Calculated properties

compound & space group & method & remark & result \\
\hline
Fe$_{30}$Pd$_{23}$ & R$\bar{3}$ & DFT (r2SCAN) & - & mass per unit volume 9.55 g/cc; energy relative to the most stable decomposition products 92 meV/atom; cohesion energy 4.44 eV/atom; DOS at the Fermi level 0.63 per eV per atom \\
KSnAs & P6$_3$mc & DFT (r2SCAN) & - & mass per unit volume 4.07 g/cc; energy relative to the most stable decomposition products -38 meV/atom; cohesion energy 2.83 eV/atom \\
a-AsTeSe (atomic ratio As:Te:Se = 7:28:65) & - & r2SCAN+rVV10 & - & mass density ρ$_m$ 4.829 g/cc; mean coordination number 2.150; average bond length 2.521 Å \\
a-In–Al–Sn–Ga–O (28.7 at.% In, 5.1 at.% Al, 3.1 at.% Sn, 2.4 at.% Ga and 60.6 at.% O) & - & r2SCAN+rVV10 & a learned potential made the glass & dens. 6.39 g/cc \\
amorphous Si78Zr22 oxynitride with 35% N & - & r2SCAN+rVV10 & a learned potential made the glass & dens. 3.26 g/cc \\
a-AgTe (atomic ratio Ag:Te = 14:86) & - & r2SCAN+rVV10 & a learned potential made the glass & dens. 6.33 g/cc \\
SrCa$_2$(PO$_4$)$_2$ & R$\bar{3}$m & DFT (r2SCAN) & - & mass per unit volume 3.88 g/cc; energy relative to the most stable decomposition products 21 meV/atom; cohesion energy 5.85 eV/atom \\
a-Si–B–O–N (37.8 at.% Si, 4.7 at.% B, 7.5 at.% O and 50.1 at.% N) & - & r2SCAN+rVV10 & a learned potential made the glass & mass density ρ$_m$ 2.894 g/cc; elastic modulus 224.855 GPa; mean number of nearest neighbours around a cation 3.905; average bond length 1.706 Å; ΔE$_f$ -1.250 eV/atom \\